{"formula": "monoclinic Pb2PdBr6", "sg": "P2_1/c, monoclinic", "xc": "r2SCAN+rVV10", "phonon entropy S_ph(50 K) [J/(mol K)]": 99.9, "phonon entropy S_ph(100 K) [J/(mol K)]": 210.6, "phonon entropy S_ph(200 K) [J/(mol K)]": 351.0, "phonon entropy S_ph(298 K) [J/(mol K)]": 437.4, "phonon entropy S_ph(600 K) [J/(mol K)]": 592.2, "phonon entropy S_ph(1000 K) [J/(mol K)]": 706.5}
{"formula": "orthorhombic YSc2P3", "sg": "Immm, orthorhombic", "xc": "r²SCAN", "energy above the hull (EAH) [meV per atom]": 31, "cohesive energy [eV/atom]": 5.44, "density of states at the Fermi level [per eV per atom]": 0.10, "γ_bare [mJ/(mol K²)]": 1.32, "calculated density [g/cm³]": 3.72}
{"formula": "monoclinic Fe2CoMn3", "sg": "P2/m, monoclinic", "case": "under 4 GPa pressure", "xc": "PBEsol+DMFT", "Sommerfeld constant [mJ/(mol K²)]": 37.200}
{"formula": "KTe6", "sg": "C2/c", "xc": "r2SCAN+rVV10", "energy above the hull (EAH) [meV per atom]": 7, "cohesive energy [eV/atom]": 2.58, "density of states at the Fermi level [per eV per atom]": 0.13, "γ_bare [mJ/(mol K²)]": 2.17, "calculated density [g/cm³]": 5.51, "formation energy with SOC [eV/atom]": -0.302}
{"formula": "cubic CrRh3", "sg": "Pm-3m, cubic", "xc": "PBEsol+DMFT", "Sommerfeld constant [mJ/(mol K²)]": 29.836}
{"formula": "SiBAlOx glass (Si:B:Al = 57:24:19)", "xc": "r2SCAN+rVV10", "remark": "a learned potential made the glass; the cells have voids", "lattice vibrational entropy at 300 K [k_B per atom]": 1.66, "zero-point energy [meV per atom]": 108}
{"formula": "cubic VMnFeAl", "sg": "F-43m, cubic", "xc": "PBEsol+DMFT", "Sommerfeld constant [mJ/(mol K²)]": 17.344}
{"formula": "trigonal Ti2TaV3C4", "sg": "P-3m1, trigonal", "xc": "PBEsol+DMFT", "Sommerfeld constant [mJ/(mol K²)]": 23.12}